Task: estimate the r2SCAN+rVV10 result for MgAl2Si2 in P-3m1.
Answer: magnetic moment 0.00 μB/formula unit